Simulation summary

Q: What does r²SCAN give for InGaS3 (space group P63/mmc)?
A: The unit cell volume (Z = 2) is 211.6 Å³.

Task: estimate the r2SCAN+rVV10 result for K₂BaGa₄Si₈Te₂₄ (space group P222).
Answer: conventional cell volume (Z = 1) 1382 Å³

Q: What does HSE give for ZnPbAs2 (space group I-42d)?
A: The unit cell volume is 429.1 Å³ and the number of formula units Z is 4.

Q: What does GGA-PBEsol give for HfZr4N (space group C2/c)?
A: The volume of the conventional unit cell is 462.5 Å³ and the number of atoms in the cell is 24.

Q: What does r2SCAN+rVV10 give for Ca₃IrCl₃ (space group Pm3̄m)?
A: The unit cell volume (7 atoms) is 176.1 Å³.

Q: What does r²SCAN give for Li₂MnCl₄ (space group C2/m)?
A: The unit cell volume is 278.5 Å³, the number of atoms in the cell is 14 and the volume per atom is 19.89 Å³.

Task: estimate the MACE-MPA-0+D3(BJ) (machine-learned potential) result for NiAs-type MgSe.
Answer: cell volume 80.56 Å³, number of atoms in the cell 4 and volume per atom 20.14 Å³

Q: What does OFR2 give for LaYAsSb (space group R3m)?
A: The unit cell volume (hexagonal axes) is 345.2 Å³, the number of atoms in the cell is 12 and the volume per atom is 28.77 Å³.